First-principles data

Within r2SCAN, SrHgS2 (Pnnm) is found to have a magnetic moment per atom of 0.00 μB/atom. Within r²SCAN+rVV10, RbK4I4Br (I4/m) is found to have a magnetic moment per atom of 0.00 μB/atom. Rb$_2$AgAsCl$_6$ (I4/m) was studied in r²SCAN+rVV10, where its magnetic moment per atom equals 0.00 μB/atom. Within r²SCAN+rVV10, NaOH·2H$_2$O (P4mm) is found to have a magnetic moment per atom of 0.00 μB/atom. BaMgBiSb (P4/nmm) was studied in r²SCAN+rVV10, where its magnetic moment per atom equals 0.00 μB/atom. Within r2SCAN, ThPd (Pnma) is found to have a magnetic moment per atom of 0.00 μB/atom. WRu$_2$B$_5$ (P$\bar{6}$m2) was studied in r2SCAN, where its magnetic moment per atom equals 0.00 μB/atom. Within r²SCAN+rVV10, Tl$_3$BaInI$_6$ (Cmc2$_1$) is found to have a magnetic moment per atom of 0.00 μB/atom. Within PBEsol, Ir3Co (Cmmm) is found to have a magnetic moment per atom of 0.00 μB/atom. Within r2SCAN, Bi$_2$ZnZrO$_6$ (R3) is found to have a magnetic moment per atom of 0.00 μB/atom. Within PBEsol, Ba2CeO4 (Pbam) is found to have a magnetic moment per atom of 0.00 μB/atom. Within r2SCAN, Lu$_2$Au$_2$Al (Immm) is found to have a magnetic moment per atom of 0.00 μB/atom.